Calculated properties

Q: What does DFT-HSE06 give for C_O in amorphous O63.64La18.18Hf18.18 (site-averaged) (remark: this method failed its lab check; a learned potential made the glass)?
A: The (1-/2-) defect level above the top of the valence band is 3.38 eV, the (1-/2-) defect level below the bottom of the conduction band is 1.96 eV, the (1+/1-) defect level above the top of the valence band is 3.50 eV, the (1+/1-) defect level below the bottom of the conduction band is 1.83 eV, the (0/2-) defect level above the top of the valence band is 3.49 eV and the (0/2-) defect level below the bottom of the conduction band is 1.84 eV.